Computed values

crystal & space group & case & method & ΔE_f [eV/atom] \\
\hline
LuScNi2Al4 & #12 & 2 + 2 superlattice & r²SCAN & -0.69 \\
In3Al2P3As2 & #44 & - & r²SCAN & -0.49 \\